When CrHfF6 (space group R-3) is calculated with GGA-PBEsol, the volume of the conventional unit cell (hexagonal axes, 24 atoms) is 398.9 Å³. When HfTe (space group I41md) is calculated with GGA-PBEsol, the volume of the conventional unit cell is 184.7 Å³ and the number of formula units Z is 4. When LaRuGe (space group P4/nmm, #129) is calculated with r²SCAN, the volume of the conventional unit cell is 133.1 Å³ and the number of atoms in the cell is 6. We ran optB86b-vdW on IrPt7 (space group Fm-3m, #225) and found that its volume of the conventional unit cell is 488.5 Å³ and its number of atoms in the cell is 32. We ran PET-OMat-S (machine-learned potential) on AlTe (space group P63/mmc) and found that its volume of the conventional unit cell is 202.7 Å³ and its number of atoms in the cell is 8. When La6AlInC2 (space group Fm-3m) is calculated with AM05, the volume of the conventional unit cell is 1095 Å³ and the number of formula units Z is 4. When LaScAl2O6 (space group P2_1/c, #14) is calculated with GGA-PBE, the volume of the conventional unit cell is 246.5 Å³ and the number of atoms in the cell is 20. We ran DFT-LDA on SiSeS (space group P2_1, #4) and found that its volume of the conventional unit cell (12 atoms) is 280.0 Å³. We ran GGA-PBE on IrCu5 (space group R-3m, #166) and found that its volume of the conventional unit cell (hexagonal axes) is 244.7 Å³, its number of formula units Z is 3 and its volume per atom is 13.60 Å³. When CuGa2AsTe2 (space group I-4m2, #119) is calculated with HSE, the volume of the conventional unit cell is 311.5 Å³ and the number of formula units Z is 2. We ran r2SCAN+rVV10 on Ti4Cr4C3N (space group I4mm, #107) and found that its volume of the conventional unit cell (Z = 2) is 254.9 Å³. We ran GGA-PBEsol on Ti3Ta2Ir3O (space group P63/mcm) and found that its volume of the conventional unit cell is 262.3 Å³ and its number of atoms in the cell is 18.